r²SCAN run on tetragonal KPN2 (I-42d, tetragonal) finished: unit cell volume (16 atoms) = 197.9 Å³
SevenNet-l3i5 (machine-learned potential) run on Ag (Im-3m) finished: cell volume V (2 atoms) = 36.33 Å³
GGA-PBEsol run on orthorhombic In2GaAsSb2 (Imm2, orthorhombic) finished: unit-cell volume (Z = 2) = 363.4 Å³
optB86b-vdW run on Tl2S (R3) finished: conventional cell volume (hexagonal axes, 81 atoms) = 2389 Å³
MACE-MPA-0 (machine-learned potential) run on orthorhombic Mn5Au (Cmmm, orthorhombic) finished: unit cell volume = 155.1 Å³, number of atoms in the cell = 12
GGA-PBEsol run on orthorhombic bismuth orthotantalate finished: unit cell volume = 330.5 Å³, number of atoms in the cell = 24
r²SCAN run on orthorhombic K2AgSb (Cmcm, orthorhombic) finished: unit cell volume = 547.4 Å³, number of formula units Z = 4
r²SCAN run on orthorhombic AgHgSI (P212121, orthorhombic) finished: unit cell volume = 480.9 Å³, number of atoms in the cell = 16
r²SCAN run on orthorhombic V2GaSi3 (Fdd2, orthorhombic) finished: unit-cell volume (Z = 8) = 722.9 Å³
r²SCAN run on tetragonal GeSnTe2 (P4/mmm, tetragonal) finished: volume of the unit cell = 118.1 Å³, number of formula units Z = 1
r²SCAN run on tetragonal Li10Sc3TeBr17 (I4/mcm, tetragonal) finished: cell volume = 3095 Å³, number of formula units Z = 4
r²SCAN run on triclinic Zn8RhTi7N16 (P1, triclinic) finished: volume of the conventional unit cell = 383.7 Å³, number of atoms in the cell = 32
MACE-MPA-0 (machine-learned potential) run on AlInGa2O6 (R3) finished: cell volume (hexagonal axes, 30 atoms) = 310.4 Å³
GGA-PBE run on orthorhombic Cu5AuSn2 (Amm2, orthorhombic) finished: unit cell volume (16 atoms) = 248.4 Å³, volume per atom = 15.53 Å³
r²SCAN run on tetragonal Sc5Co2Ge (I4/mcm, tetragonal) finished: unit cell volume = 611.5 Å³, number of formula units Z = 4, volume per atom = 19.11 Å³
r2SCAN+U run on Ca3Fe3SbSi2O14 (P321) finished: cell volume (23 atoms) = 290.3 Å³, volume per atom = 12.62 Å³